Calculated properties

PdRh in P4/mmm by PBEsol => cell volume V 28.01 Å³, number of formula units Z 1
CuZr6Si8S4 in Cmcm by r2SCAN => cell volume V 1271 Å³, number of atoms in the cell 76, volume per atom 16.73 Å³
HgAsNI2 in Amm2 by rev-vdW-DF2 => conventional cell volume 324.3 Å³, number of atoms in the cell 10
Ta7Mo5 in Cmmm by r2SCAN => volume of the conventional unit cell (Z = 2) 405.8 Å³
Sn2SrBa3 in Ibam by r2SCAN => cell volume V 1066 Å³, number of formula units Z 4, volume per atom 44.41 Å³
Be2B2O5 in C2 by r2SCAN => cell volume 127.4 Å³, number of atoms in the cell 18
PbCdAg2Te4 in I-42m by HSE06 => unit cell volume 558.0 Å³, number of atoms in the cell 16
delta-TiH2 in Fm-3m by PBE => cell volume V (12 atoms) 86.49 Å³